Calculated properties

tetragonal AlInAs$_2$(100) [zincblende (110)]/half-Heusler LiAlGe(110) | r²SCAN+rVV10 | work of separation per unit area 1.86 J m-2 | closest atomic contact across the interface 2.51 Å | interfacial dipole 0.51 eV
hexagonal GaS(0001)/cubic BeSe(111)A | r²SCAN+rVV10 | work of separation per unit area 0.336 J m-2 | closest atomic contact across the interface 2.60 Å | interfacial dipole -0.902 eV
bcc Na(100)/hexagonal LaZn$_5$(10-10) | r²SCAN+rVV10 | work of separation per unit area 1.09 J m-2 | closest atomic contact across the interface 2.86 Å | contact potential V$_c$ -1.53 eV
rhombohedral Bi(0001)/orthorhombic Pt$_3$Ge$_2$(101) | r²SCAN+rVV10 | work of separation per unit area 1.17 J m-2 | closest atomic contact across the interface 2.70 Å | contact potential V$_c$ -0.942 eV
cubic SrO(100)/cubic GaSb(110) | r²SCAN+rVV10 | work of separation per unit area 0.468 J m-2 | closest atomic contact across the interface 1.88 Å | interfacial dipole -1.98 eV
orthorhombic K$_2$PtS$_2$(001)/rhombohedral BaSiF$_6$(10-10) | r²SCAN+rVV10 | work of separation per unit area 0.452 J m-2 | closest atomic contact across the interface 2.50 Å | interfacial dipole -1.90 eV
triclinic Ca$_2$V$_2$O$_7$(100)/α-CdP$_2$(010) | r²SCAN+rVV10 | work of separation per unit area 0.453 J m-2 | closest atomic contact across the interface 2.28 Å | interfacial dipole -0.180 eV
cubic TiN(100)/rhombohedral B$_6$P(10-11) | r²SCAN+rVV10 (remark: this method failed a lab check: work of separation) | work of separation per unit area 1.77 J m-2
Fm-3m LaTe(100) on P63/mmc InGaO3(10-12) | r²SCAN+rVV10 (remark: this method failed a lab check: work of separation) | work of separation per unit area 2.39 J m-2
cubic LaS(100)/hexagonal Co(0001) | r²SCAN+rVV10 | work of separation per unit area 1.97 J m-2 | closest atomic contact across the interface 2.51 Å | contact potential V$_c$ -3.06 eV
trigonal Te(10-10)/monoclinic YNbO$_4$(010) | r²SCAN+rVV10 | work of separation per unit area 0.244 J m-2 | closest atomic contact across the interface 3.00 Å | interfacial dipole -0.171 eV
WC-type MoP(10-11)/wurtz-stannite Cu$_2$HgSiSe$_4$(110) | r²SCAN+rVV10 (remark: this method failed a lab check: work of separation) | work of separation per unit area 1.49 J m-2
orthorhombic Sc$_2$S$_3$(001)/hexagonal BN(0001) | r²SCAN+rVV10 | work of separation per unit area 0.30 J m-2 | closest atomic contact across the interface 3.03 Å | interfacial dipole 0.59 eV
fcc Cu(111)/orthorhombic Ag$_3$PS$_4$(100), coincidence cell 2 | r²SCAN+rVV10 (remark: this method failed a lab check: work of separation) | work of separation per unit area 1.29 J m-2
Fd-3m Ge(111) on Fm-3m ThO2(111) | r²SCAN+rVV10 | work of separation per unit area 0.639 J m-2 | closest atomic contact across the interface 3.38 Å | interfacial dipole 0.00617 eV
P63mc CdSe(10-10) on Fm-3m Na2Se(111) | r²SCAN+rVV10 | work of separation per unit area 0.42 J m-2 | closest atomic contact across the interface 2.76 Å | interfacial dipole 2.17 eV
tetragonal ZnGeP$_2$(110)/ferroelectric orthorhombic ZrO$_2$(110) | r²SCAN+rVV10 | work of separation per unit area 1.39 J m-2 | closest atomic contact across the interface 1.84 Å | interfacial dipole 1.95 eV
hexagonal AlB$_2$(0001)/cubic ScS(100), coincidence cell 2 | r²SCAN+rVV10 | work of separation per unit area 2.78 J m-2 | closest atomic contact across the interface 2.41 Å | contact potential V$_c$ 3.32 eV
hexagonal Zr$_3$Al$_3$C$_5$(0001)/perovskite CaSnO$_3$(010) | r²SCAN+rVV10 (remark: this method failed a lab check: work of separation) | work of separation per unit area 3.39 J m-2
monoclinic Y$_2$Si$_2$O$_7$(010)/fergusonite GdNbO$_4$(110) | r²SCAN+rVV10 | work of separation per unit area 2.26 J m-2 | closest atomic contact across the interface 2.23 Å | interfacial dipole -0.05 eV
monoclinic BiVO$_4$(11-1)/hexagonal ZnO(10-10) | r²SCAN+rVV10 | work of separation per unit area 0.913 J m-2 | closest atomic contact across the interface 1.99 Å | interfacial dipole -0.546 eV
trigonal MgI$_2$(0001)/zircon-type YVO$_4$(100) | r²SCAN+rVV10 | work of separation per unit area 0.243 J m-2 | closest atomic contact across the interface 3.28 Å | interfacial dipole -0.0595 eV
P63/mmc Co(0001) on P42/mnm RuO2(100) | r²SCAN+rVV10 | work of separation per unit area 3.14 J m-2 | closest atomic contact across the interface 1.91 Å
cubic FeRh(110)/cubic SrHg(100) | r²SCAN+rVV10 | work of separation per unit area 2.24 J m-2 | closest atomic contact across the interface 2.60 Å | contact potential V$_c$ 0.904 eV
Cr(110) on a MgF$_2$(101) (rutile type) substrate | r²SCAN+rVV10 (remark: this method failed a lab check: a work of adhesion's change between two substrates) | interface separation energy 0.790 J m-2 | adhesion work (no more than twice the surface energy of the metal) 0.791 J m-2 | equilibrium wetting angle θ$_{eq}$ 138 degrees
fcc Co(111)/hexagonal KSnAs(10-10) | r²SCAN+rVV10 (remark: this method failed a lab check: work of separation) | work of separation per unit area 1.63 J m-2
monoclinic TaAs$_2$(20-1)/hexagonal CuAlO$_2$(10-10) | r²SCAN+rVV10 (remark: this method failed a lab check: work of separation) | work of separation per unit area 0.66 J m-2
trigonal Ta$_2$C(0001)/tetragonal HgI$_2$(001) | r²SCAN+rVV10 (remark: this method failed a lab check: work of separation) | work of separation per unit area 2.10 J m-2
antiperovskite Ti$_3$AlN(110)/hexagonal Zr$_5$Al$_3$C(10-10) | r²SCAN+rVV10 | work of separation per unit area 3.68 J m-2 | closest atomic contact across the interface 2.64 Å | contact potential V$_c$ -0.63 eV
Ibam Ti6Ge5(010) on Fm-3m Cu(100) | r²SCAN+rVV10 | work of separation per unit area 2.91 J m-2 | closest atomic contact across the interface 2.44 Å | contact potential V$_c$ -0.611 eV
Pt(111) [Fm3̄m]/Ag₂BaSnSe₄(010) [I222] | r²SCAN+rVV10 (remark: this method failed a lab check: work of separation) | work of separation per unit area 1.69 J m-2
hexagonal Hf(10-10)/orthorhombic ScAlN$_2$(010) [wurtzite (10-10)] | r²SCAN+rVV10 (remark: this method failed a lab check: work of separation) | work of separation per unit area 3.83 J m-2